DFT results

Calculations on B2 Ru3 Th1 (space group P6/mmm) with r²SCAN+rVV10 yield a unit cell volume of 80.40 Å³ and a number of formula units Z of 1. With DFT (PBEsol), we obtain for Cu5 Pt1 (space group C2/m) a conventional cell volume of 145.0 Å³ and a number of atoms in the cell of 12. With r2SCAN meta-GGA, we obtain for Mg1 S4 Zn3 (space group P-43m) a unit cell volume of 162.6 Å³, a number of formula units Z of 1 and a volume per atom of 20.32 Å³. With r2SCAN meta-GGA, we obtain for Ti3Mo4 (space group R-3m) a volume of the conventional unit cell (hexagonal axes) of 331.8 Å³ and a number of atoms in the cell of 21. Calculations on Ge4 Sc1 Ti1 Zr4 (space group P4/m) with DFT (PBEsol) yield a cell volume (Z = 1) of 184.8 Å³. Calculations on GaAlSb2 (space group P3m1) with DFT (PBE) yield a unit cell volume of 120.1 Å³ and a number of atoms in the cell of 4. Calculations on Ge1 Lu1 V1 (space group I4/mmm) with DFT (PBEsol) yield a unit-cell volume of 213.5 Å³ and a number of atoms in the cell of 12. Calculations on F6 Li1 Ni1 V1 (space group P4_2nm) with PBE+U yield a volume of the conventional unit cell of 204.8 Å³ and a number of atoms in the cell of 18. With DFT (PBEsol), we obtain for As1 Co4 Sb3 Ti4 (space group P-43m) a unit-cell volume of 190.4 Å³ and a number of formula units Z of 1. With DFT (PBEsol), we obtain for Ag1 Al3 (space group Pmmm) a unit cell volume (Z = 1) of 65.33 Å³. With HSE06+D3, we obtain for Br3 Li4 Nb1 Se2 (space group P-6m2) a conventional cell volume of 175.0 Å³ and a number of formula units Z of 1. With r²SCAN+rVV10, we obtain for ZrTiSSe3 (space group Pm) a volume of the conventional unit cell of 139.3 Å³, a number of formula units Z of 1 and a volume per atom of 23.22 Å³. Calculations on Si3GeSn2 (space group P3m1) with DFT (PBE) yield a unit-cell volume (6 atoms) of 155.3 Å³. With PET-OMat-S (machine-learned potential), we obtain for LaLuCr2CSi2 (space group Cmcm) a unit cell volume of 493.9 Å³, a number of atoms in the cell of 28 and a volume per atom of 17.64 Å³. Calculations on Fe1 Ni4 Pt4 (space group I4/mmm) with r2SCAN meta-GGA yield a volume of the conventional unit cell (Z = 2) of 233.6 Å³. Calculations on C5H13Cl3N2Zn (space group P2_1) with r²SCAN+rVV10 yield a cell volume V of 508.8 Å³ and a number of atoms in the cell of 48. Calculations on Hf1 S1 Te1 (space group F-43m) with HSE06 hybrid DFT yield a unit cell volume (Z = 16) of 1356 Å³ and a volume per atom of 28.26 Å³. With DFT (PBE), we obtain for tungsten dinitride (space group P6_3/mmc) a volume of the unit cell (Z = 2) of 57.99 Å³. Calculations on FrK2H3 (space group P-3m1) with r²SCAN+rVV10 yield a unit-cell volume of 153.2 Å³, a number of atoms in the cell of 6 and a volume per atom of 25.53 Å³. Calculations on F1 In1 O3 Se1 (space group P2_1/m) with SevenNet-l3i5 (machine-learned potential) yield a unit cell volume (Z = 2) of 189.3 Å³. With HSE06 hybrid DFT, we obtain for Ag1 Pd8 (space group I4/mmm) a unit-cell volume of 273.4 Å³, a number of formula units Z of 2 and a volume per atom of 15.19 Å³. Calculations on H1 K3 O1 S4 W1 (space group Pmn2_1) with r²SCAN+rVV10 yield a cell volume V of 484.6 Å³ and a number of formula units Z of 2. Calculations on niobium disilicide (space group Cmcm) with MS0 yield a conventional cell volume (Z = 4) of 179.0 Å³. With SCAN, we obtain for bcc silver a volume of the conventional unit cell of 34.21 Å³, a number of atoms in the cell of 2 and a volume per atom of 17.11 Å³.